| crystal | symmetry | functional | ΔE(VB1–VB2) [eV] |
|---|---|---|---|
| SeF | P1 | r2SCAN+rVV10 | 0.45 |
| Ag1 Bi1 P2 Se6 | R3̄ | r2SCAN+rVV10 | 0.07 |
| H7 Mg3 Tc1 | P6₃/mmc | DFT-r2SCAN | 0.00 |
| K2USn2S6 | C2/m | r2SCAN+rVV10 | 0.38 |
| SrBON | P21/c | DFT-r2SCAN | 0.00 |
| Hg1 Mg1 Se2 | Cm | r2SCAN+rVV10 | 0.04 |
| C22H40N10O8 | P-1 | r2SCAN+rVV10 | 0.00 |
| Fr2 H4 Pt1 | I4/mmm | r2SCAN+rVV10 | 0.27 |
| C₃₀H₂₀Cl₂ | P1̄ | r2SCAN+rVV10 | 0.76 |
| Ge1 S3 Y1 | P2₁/c | DFT-r2SCAN | 0.21 |
| Ba2 Cu2 F2 S1 Se1 | P4mm | DFT-r2SCAN | 0.00 |
| Cl6 Cs1 In1 Pb1 | P312 | r2SCAN+rVV10 | 0.71 |
| sodalite-type Sr₄Al₆O₁₂(SO₄) | I4̄3m | DFT-r2SCAN | 0.00 |
| Br6 In2 Rb1 Tl3 | C2/m | r2SCAN+rVV10 | 0.28 |
| Al2 As1 Sb1 | I4̄2d | r2SCAN+rVV10 | 0.00 |
| Ca3TeSe2 | P-3m1 | r2SCAN+rVV10 | 0.00 |